Computed values

post-perovskite CaIrO3; PBE (remark: other calculations of this phase find no net moment); magnetic moment: 0.66 μB per formula unit
monoclinic Cs3BN2 (C2/c); r2SCAN+rVV10; magnetic moment: 0.00 μB per formula unit
rhombohedral AlGeSe3 (R-3); HSE06+D3; magnetic moment: 0.00 μB per formula unit
Hg2In4Pb3 (P-3m1); r2SCAN; magnetic moment: 0.00 μB per formula unit
cubic Ba2FeRuO6 (barium iron ruthenium oxide) (Fm-3m); LDA (remark: other calculations of this phase find no net moment); magnetic moment: 6.04 μB per formula unit
rhombohedral La7Cu6RhO21 (lanthanum copper rhodium oxide) (R-3); r2SCAN; magnetic moment: 0.00 μB per formula unit
tetragonal CsCu6O8 (cesium copper oxide) (P4/m); r2SCAN (remark: the magnetic order is undecided); magnetic moment: 0.00 μB per formula unit
hexagonal intermetallic La6ZnSn2 (P-62m); r2SCAN; magnetic moment: 2.2 μB per formula unit
hexagonal YFeO3 (P6_3cm); r2SCAN+U; magnetic moment: 0.00 μB per formula unit
Y2MnIr4Si3 (P-4m2); r2SCAN; magnetic moment: 0.00 μB per formula unit
TiCr2AlC2 (P63/mmc); r2SCAN+rVV10 (remark: other calculations of this phase find no net moment); magnetic moment: 3.59 μB per formula unit
CsNa(ClO4)2 (R3m); HSE06; magnetic moment: 0.00 μB per formula unit
rhombohedral Cu4SbCo3O8 (R-3m); r2SCAN (remark: another spin order may be lower); magnetic moment: 2.61 μB per formula unit
orthorhombic Cu2MnGeTe4 (Fmm2); HSE06 (remark: another spin order may be lower); magnetic moment: 5.00 μB per formula unit
cubic intermetallic Sc8Co7Rh (Pm-3m); LDA; magnetic moment: 0.00 μB per formula unit
tetragonal VZn2Ge (vanadium zinc germanide) (P4/mmm); PBEsol (remark: another spin order may be lower); magnetic moment: 0.60 μB per formula unit
CdI2-type ZrTe2; rev-vdW-DF2; magnetic moment: 0.00 μB per formula unit
WTi2S6 (P-31m); HSE06 (remark: another spin order may be lower); magnetic moment: 2.00 μB per formula unit
hexagonal YRu3AlSb (yttrium ruthenium aluminum antimonide) (P-6m2); PBEsol; magnetic moment: 0.35 μB per formula unit
tetragonal CdMnO3 (cadmium manganese oxide) (I4/mcm); PBEsol (remark: not the ground state); magnetic moment: 3.0 μB per formula unit
rhombohedral Bi16Se3 (bismuth selenide) (R-3m); r2SCAN+D4; magnetic moment: 0.00 μB per formula unit
SrTa2O6 (Pnma); r2SCAN; magnetic moment: 0.00 μB per formula unit
Ho4Sc2O9 (C2/m); r2SCAN (remark: 4f moments left out); magnetic moment: 0.00 μB per formula unit
orthorhombic NaZnSb (sodium zinc antimonide) (Pnma); PBE; magnetic moment: 0.00 μB per formula unit
trigonal Ni2InSb3 (nickel indium antimonide) (P3); r2SCAN+rVV10; magnetic moment: 0.00 μB per formula unit
VMoN2 (P4/mmm); PBEsol; magnetic moment: 0.37 μB per formula unit
orthorhombic MnInF5 (manganese indium fluoride) (Cmcm); PBE+U; magnetic moment: 0.00 μB per formula unit
trigonal Ti2VSSe5 (P3m1); sX-LDA (remark: another spin order may be lower); magnetic moment: 1.15 μB per formula unit
orthorhombic AlPO4 (Imma); r2SCAN; magnetic moment: 0.00 μB per formula unit
tetragonal CsLa2Ti2NbO10 (P4mm); r2SCAN; magnetic moment: 0.00 μB per formula unit
monoclinic Rb8Ge3S8 (Cm); r2SCAN+rVV10; magnetic moment: 0.00 μB per formula unit
trigonal BaCd2P2 (barium cadmium phosphide) (P-3m1); HSE06; magnetic moment: 0.00 μB per formula unit